Calculated properties

crystal & space group & theory & result \\
\hline
Sc2Rh5InGe2 & P4/mbm & DFT-r2SCAN & Sc 3d partial density of states at the Fermi level per eV per Sc atom 0.36; Rh 4d partial density of states at the Fermi level per eV per Rh atom 0.24; In 5s partial density of states at the Fermi level per eV per In atom 0.035; In 5p partial density of states at the Fermi level per eV per In atom 0.12; Ge 4s partial density of states at the Fermi level per eV per Ge atom 0.065; Ge 4p partial density of states at the Fermi level per eV per Ge atom 0.14 \\
lanthanum ruthenium germanide La2Ru3Ge & R-3m & DFT-r2SCAN & La 5d partial density of states at the Fermi level per eV per La atom 0.21; La 4f partial density of states at the Fermi level per eV per La atom 0.072; Ru 4d partial density of states at the Fermi level per eV per Ru atom 1.23; Ge 4s partial density of states at the Fermi level per eV per Ge atom 0.008; Ge 4p partial density of states at the Fermi level per eV per Ge atom 0.23 \\
calcium iridium germanide CaIrGe2 & Immm & DFT-r2SCAN & Ca 3d partial density of states at the Fermi level per eV per Ca atom 0.37; Ir 5d partial density of states at the Fermi level per eV per Ir atom 0.54; Ge 4s partial density of states at the Fermi level per eV per Ge atom 0.039; Ge 4p partial density of states at the Fermi level per eV per Ge atom 0.45 \\
Zr-Ni compound Zr2Ni3 & Fdd2 & DFT-r2SCAN & Zr 4d partial density of states at the Fermi level per eV per Zr atom 0.77; Ni 3d partial density of states at the Fermi level per eV per Ni atom 0.37 \\
lanthanum zirconium rhodium antimonide La2ZrRh4Sb3 & P-4m2 & DFT-r2SCAN & La 5d partial density of states at the Fermi level per eV per La atom 0.78; La 4f partial density of states at the Fermi level per eV per La atom 0.10; Zr 4d partial density of states at the Fermi level per eV per Zr atom 1.24; Rh 4d partial density of states at the Fermi level per eV per Rh atom 0.61; Sb 5s partial density of states at the Fermi level per eV per Sb atom 0.035; Sb 5p partial density of states at the Fermi level per eV per Sb atom 0.37 \\
YMn2GeN & Cmcm & DFT-r2SCAN & Y 4d partial density of states at the Fermi level per eV per Y atom 0.28; Mn 3d partial density of states at the Fermi level per eV per Mn atom 0.58; Ge 4s partial density of states at the Fermi level per eV per Ge atom 0.029; Ge 4p partial density of states at the Fermi level per eV per Ge atom 0.23; N 2p partial density of states at the Fermi level per eV per N atom 0.074 \\
nickel platinum germanide NiPtGe2 & Pmc21 & DFT-r2SCAN & Ni 3d partial density of states at the Fermi level per eV per Ni atom 0.35; Pt 5d partial density of states at the Fermi level per eV per Pt atom 0.19; Ge 4s partial density of states at the Fermi level per eV per Ge atom 0.064; Ge 4p partial density of states at the Fermi level per eV per Ge atom 0.18 \\
hafnium tantalum carbide HfTaC & Pnma & DFT-r2SCAN & Hf 5d partial density of states at the Fermi level per eV per Hf atom 0.68; Ta 5d partial density of states at the Fermi level per eV per Ta atom 0.50; C 2p partial density of states at the Fermi level per eV per C atom 0.092 \\
La-Mg-Pd-Sn compound LaMgPd4Sn2 & R-3m & DFT-r2SCAN & La 5d partial density of states at the Fermi level per eV per La atom 0.86; La 4f partial density of states at the Fermi level per eV per La atom 0.080; Pd 4d partial density of states at the Fermi level per eV per Pd atom 0.26; Sn 5s partial density of states at the Fermi level per eV per Sn atom 0.052; Sn 5p partial density of states at the Fermi level per eV per Sn atom 0.65 \\
Hf-Ta-Rh compound Hf2TaRh & P4/mmm & DFT-r2SCAN & Hf 5d partial density of states at the Fermi level per eV per Hf atom 0.62; Ta 5d partial density of states at the Fermi level per eV per Ta atom 0.81; Rh 4d partial density of states at the Fermi level per eV per Rh atom 0.34 \\
Zr-Cr-Mn compound Zr3CrMn8 & P1 & DFT-r2SCAN & Zr 4d partial density of states at the Fermi level per eV per Zr atom 0.68; Cr 3d partial density of states at the Fermi level per eV per Cr atom 0.49; Mn 3d partial density of states at the Fermi level per eV per Mn atom 0.51 \\
Y-Fe-Co compound Y2FeCo3 & P63/mmc & DFT-r2SCAN & Y 4d partial density of states at the Fermi level per eV per Y atom 0.42; Fe 3d partial density of states at the Fermi level per eV per Fe atom 0.41; Co 3d partial density of states at the Fermi level per eV per Co atom 1.09 \\
La1 O6 Sb2 & P-31m & DFT-r2SCAN & La 5d partial density of states at the Fermi level per eV per La atom 0.20; La 4f partial density of states at the Fermi level per eV per La atom 0.092; Sb 5s partial density of states at the Fermi level per eV per Sb atom 0.42; Sb 5p partial density of states at the Fermi level per eV per Sb atom 0.008; O 2p partial density of states at the Fermi level per eV per O atom 0.14 \\
Mn2Co2Ir2AlSi & P-4m2 & DFT-r2SCAN & Mn 3d partial density of states at the Fermi level per eV per Mn atom 0.45; Co 3d partial density of states at the Fermi level per eV per Co atom 0.29; Ir 5d partial density of states at the Fermi level per eV per Ir atom 0.34; Al 3p partial density of states at the Fermi level per eV per Al atom 0.12; Si 3p partial density of states at the Fermi level per eV per Si atom 0.10 \\
rubidium copper scandium sulfide RbCuScS3 & Cmcm & DFT-r2SCAN & Cu 3d partial density of states at the Fermi level per eV per Cu atom 0.88; Sc 3d partial density of states at the Fermi level per eV per Sc atom 0.11; S 3p partial density of states at the Fermi level per eV per S atom 0.65 \\
Sr-Ag-Ga compound Sr2Ag3Ga2 & Cmcm & DFT-r2SCAN & Sr 4d partial density of states at the Fermi level per eV per Sr atom 0.50; Ag 4d partial density of states at the Fermi level per eV per Ag atom 0.040; Ga 4s partial density of states at the Fermi level per eV per Ga atom 0.059; Ga 4p partial density of states at the Fermi level per eV per Ga atom 0.46 \\